DFT results

* Li2LaInO4 (I-42m): MACE-MPA-0 (machine-learned potential) conventional cell volume 206.9 Å³, number of formula units Z 2
* Sn₂GePb₂ (Imm2, No. 44): DFT (r2SCAN) conventional cell volume (Z = 4) 706.4 Å³
* BaBiAuO2 (P21/m): r2SCAN+rVV10 conventional cell volume (10 atoms) 220.2 Å³, volume per atom 22.02 Å³
* LiGaCl₄ (I-4, No. 82): vdW-DF (remark: doubtful: it relaxed to a cell whose proportions differ from the given one's by over 8%) conventional cell volume (Z = 2) 334.9 Å³
* Cd₂AsCl (P3m1, No. 156): MACE-MPA-0 (machine-learned potential) (remark: doubtful: it relaxed to a cell whose proportions differ from the given one's by over 8%) conventional cell volume (4 atoms) 127.6 Å³
* La₂Cr₂In (Pbam, No. 55): DFT-PBE conventional cell volume 252.4 Å³, number of atoms in the cell 10
* GaBiS₂ (R-3m, No. 166): DFT (r2SCAN) conventional cell volume (hexagonal axes) 285.9 Å³, number of formula units Z 3, volume per atom 23.83 Å³
* Re7CoN2 (Pmm2): DFT (r2SCAN) conventional cell volume (20 atoms) 247.4 Å³
* Bi₂S₂Te (Fmmm, No. 69): DFT-PBEsol conventional cell volume (Z = 4) 535.4 Å³
* LaNb₃O₉ (P2₁/m, No. 11): hybrid DFT (HSE06) conventional cell volume 383.5 Å³, number of formula units Z 2
* Al₆C₃N₂ (R-3m, No. 166): DFT (r2SCAN) conventional cell volume (hexagonal axes) 369.6 Å³, number of atoms in the cell 33, volume per atom 11.20 Å³
* InTe (R3m, No. 160): DFT (LDA) conventional cell volume (hexagonal axes, Z = 6) 402.8 Å³